DFT results

Crystal  Symmetry  Functional  Unit cell volume [Å³]  Number of formula units Z
Si4TaTi  No. 11  r2SCAN  174.2  2